Simulation summary

C22H30N4O2 [P-1] / HSE06 / calculated band gap 2.4 eV
Nb2Mo2O11 [#166], vanadium replacing molybdenum, 1 out of 4 / HSE06+D3(BJ) / calculated widest gap near the Fermi level 2.811 eV / calculated gap between filled and empty levels 0.000 eV / net spin moment of the cell 1 μB / largest spin moment on one atom 0.196 μB
MgNiTe [#216] / r²SCAN / shear modulus 51 GPa / Young's modulus 128 GPa
CsNaTiO3 [#63], niobium replacing titanium / r²SCAN with HSE06 band edges (remark: further charges may be stable) / zero phonon line (hole capture at charge 0) 4.00 eV / relaxation energy (hole capture at charge 0) 0.95 eV / mean phonon energy (hole capture at charge 0) 74 meV / lower bound on the Huang Rhys factor (hole capture at charge 0) 12.7 / classical barrier to nonradiative capture (hole capture at charge 0) 2.45 eV / emission peak if radiative (hole capture at charge 0) 3.05 eV